Simulation summary

| Formula | Symmetry | Method | Result |
|---|---|---|---|
| Ag | Im-3m | DFT (PBE) | volume of the conventional unit cell 35.83 Å³; number of atoms in the cell 2 |
| Nb2VSn | P4_2/mmc, No. 131 | DFT (r2SCAN) | volume of the unit cell 142.8 Å³; number of atoms in the cell 8; volume per atom 17.85 Å³ |